Computed values

Formula  Space group  Theory  Result
Ruddlesden-Popper O$_4$Sr$_2$Zr  I4/mmm  rigid-ion Morse (force field)  volume of the conventional unit cell 221.7 Å³; number of formula units Z 2; volume per atom 15.84 Å³
rhombohedral Ca$_3$MgNi$_{14}$  R3m  DFT-PBE  unit cell volume (hexagonal axes, Z = 3) 746.8 Å³